| crystal | space group | theory | result |
|---|---|---|---|
| Ba2LaSbO6 | Fm-3m | SevenNet-l3i5+D3(BJ) (machine-learned potential) | unit cell volume 655.6 Å³; number of formula units Z 4 |
| CrSiTe$_3$ (chromium silicon tritelluride) | No. 148 | HSE06+D3(BJ) | unit cell volume (hexagonal axes, Z = 6) 769.4 Å³ |
| Hg1 S4 Zn3 | No. 160 | Stillinger-Weber (force field) | unit-cell volume (hexagonal axes) 505.4 Å³; number of formula units Z 3 |
| Mg2Cd8S6TeSe3 | Pm | SevenNet-l3i5+D3(BJ) (machine-learned potential) | unit-cell volume 532.2 Å³; number of formula units Z 1 |
| CaTiPt2In | I-4m2 | PET-MAD-S 1.6 (machine-learned potential) | volume of the unit cell 207.5 Å³; number of formula units Z 2; volume per atom 20.75 Å³ |
| Na2AgInSe2 | P-6m2 | PET-OMat-S (machine-learned potential) | cell volume 146.6 Å³; number of atoms in the cell 6 |
| Ga4 Nb3 Ti1 | No. 25 | HSE06 hybrid DFT | unit-cell volume 130.5 Å³; number of atoms in the cell 8 |
| H4 Mg4 P1 Ra4 Sb3 | No. 156 | r2SCAN meta-GGA | unit cell volume (16 atoms) 420.9 Å³ |
| Ir1 O6 Os2 | No. 136 | DFT (PBEsol) | unit cell volume 189.4 Å³; number of formula units Z 2 |
| BaNiN | Pnma | r2SCAN+rVV10 | unit cell volume (Z = 4) 239.8 Å³ |
| In1 La1 Sc2 Te2 | No. 99 | DFT (PBEsol) | unit-cell volume (6 atoms) 159.9 Å³ |
| LiGeTaO5 | C2/c | r2SCAN meta-GGA | unit cell volume 402.2 Å³; number of atoms in the cell 32; volume per atom 12.57 Å³ |
| Ce1 Cl1 S1 | No. 61 | HSE06+D3 | conventional cell volume (Z = 8) 625.4 Å³ |
| Sm2Ni2Si2Br | P-4m2 | r2SCAN meta-GGA | unit cell volume (7 atoms) 148.3 Å³ |
| C3 Ge1 Pb4 | No. 38 | DFT (PBEsol) | volume of the unit cell 344.9 Å³; number of atoms in the cell 16 |
| Al1 Cu1 Ir1 Pd1 | No. 216 | WC | conventional cell volume (Z = 4) 213.1 Å³ |
| Se2Cl | C2/m | PET-MAD-S 1.6+D3(BJ) (machine-learned potential) | volume of the conventional unit cell 310.3 Å³; number of formula units Z 4 |
| Bi1 Hg1 O1 S1 | No. 12 | r2SCAN+D4 | cell volume 336.5 Å³; number of formula units Z 4 |
| ordered ZrGe$_{0.25}$Sn$_{0.75}$ | No. 215 | PET-OMat-S (machine-learned potential) | conventional cell volume (8 atoms) 270.9 Å³ |
| ZnSnN$_2$ (zinc tin nitride) | No. 160 | PET-OMat-S+D3(BJ) (machine-learned potential) | volume of the unit cell (hexagonal axes) 164.2 Å³; number of atoms in the cell 12 |
| Al11 Pt1 Ta4 | No. 21 | DFT (PBE) | unit-cell volume 508.8 Å³; number of formula units Z 2 |
| Pb1 Ti2 Zn1 | No. 123 | MS-B86bl | volume of the conventional unit cell 71.21 Å³; number of formula units Z 1 |
| GeSc2Se2Te2 | R-3m | DFT-LDA | volume of the conventional unit cell (hexagonal axes) 530.5 Å³; number of formula units Z 3 |
| CTe2 | P42/mnm | rVV10 | volume of the conventional unit cell (Z = 2) 209.5 Å³ |